Q: What does HSE06 hybrid DFT give for a substitutionally disordered alloy of Mg0.35Zn0.65WO4 in P2/c, monoclinic?
A: The conduction band edge near k = (0.26, 0.36, −0.25) relative to the VBM is 4.82 eV, the energy gap to the conduction band edge at the Γ point is 4.95 eV and the conduction band edge near k = (0.4, 0.29, 0.11) relative to the VBM is 4.96 eV.

Task: estimate the HSE06 hybrid DFT result for a substitutionally disordered alloy of Ba0.762Pb0.238TiO3 in P4mm, tetragonal.
Answer: gaps to the conduction edge at other points (Z) 3.60 eV